At the r²SCAN level, orthorhombic ScGdO3 shows a cell volume (20 atoms) of 250.0 Å³.

According to rev-vdW-DF2, rhombohedral BN has a conventional cell volume (hexagonal axes, 6 atoms) of 53.41 Å³ and a volume per atom of 8.901 Å³.

At the r²SCAN level, TaCu3Po3Se (Cm) shows a conventional cell volume of 436.5 Å³, a number of atoms in the cell of 16 and a volume per atom of 27.28 Å³.

At the DFT-LDA level, InCu2Mg3 (P4/mmm, No. 123) shows a unit-cell volume of 101.1 Å³, a number of atoms in the cell of 6 and a volume per atom of 16.84 Å³.

According to HSE, Cu6ScY (P4/mmm, No. 123) has a unit cell volume (8 atoms) of 124.6 Å³ and a volume per atom of 15.58 Å³.

According to r2SCAN+rVV10, SbB3S6 (R3) has a unit cell volume (hexagonal axes) of 530.1 Å³ and a number of formula units Z of 3.

At the GGA-PBEsol level, CdHgSTe (P3m1) shows a volume of the conventional unit cell of 236.6 Å³ and a number of atoms in the cell of 8.

According to BLYP, galaxite (Al2MnO4) has a unit-cell volume of 577.4 Å³, a number of atoms in the cell of 56 and a volume per atom of 10.31 Å³.

At the HSE level, HfMoNi6 (P-6m2) shows a unit cell volume of 95.95 Å³, a number of formula units Z of 1 and a volume per atom of 11.99 Å³.

According to GGA-PBEsol, Mo2TaTi (F-43m, No. 216) has a unit cell volume (Z = 4) of 253.5 Å³ and a volume per atom of 15.84 Å³.

According to SevenNet-l3i5 (machine-learned potential), CuMgNaF6 (P312, No. 149) has a unit cell volume (Z = 1) of 115.1 Å³.

At the revTPSS level, RhNaS2 (P-3m1, No. 164) shows a volume of the conventional unit cell (Z = 1) of 71.31 Å³.